DFT results

K2PdH8F12 (P-1, triclinic) by r²SCAN+rVV10 -> unit-cell volume (Z = 2) 546.9 Å³
MnFeNi6 (Fm-3m, cubic) by PBEsol -> unit cell volume (Z = 4) 343.1 Å³
TiSnPtS6 (P3m1) by r²SCAN+rVV10 -> unit-cell volume (Z = 1) 184.7 Å³, volume per atom 20.52 Å³
LaSn (Cmcm, orthorhombic) by r²SCAN -> unit cell volume (Z = 4) 258.2 Å³, volume per atom 32.28 Å³
Mg3Zn4S3Se4 (Imm2, orthorhombic) by SevenNet-l3i5 (machine-learned potential) -> volume of the conventional unit cell 656.4 Å³, number of formula units Z 2
ScTiNi2Sn2 (P-4m2, tetragonal) by r²SCAN -> volume of the conventional unit cell 109.0 Å³, number of formula units Z 1
ZnSnBi2 (I-42d, tetragonal) by PBEsol -> volume of the conventional unit cell (16 atoms) 546.0 Å³
Ti2N2F (I4/mmm, tetragonal) by r²SCAN -> volume of the unit cell (10 atoms) 105.1 Å³
ordered Zr0.2Ti0.4Hf0.4N (R3m, rhombohedral) by r²SCAN -> cell volume V (hexagonal axes) 325.5 Å³, number of atoms in the cell 30
HfTe (I41md, tetragonal) by PBEsol -> volume of the conventional unit cell 182.0 Å³, number of formula units Z 4, volume per atom 22.74 Å³
Sc3CS2 (P-3m1, trigonal) by r²SCAN -> unit cell volume 96.54 Å³, number of formula units Z 1
ordered Mg0.5Zn0.5MoO4 (P2, monoclinic) by PET-OMat-S (machine-learned potential) -> volume of the conventional unit cell (12 atoms) 135.4 Å³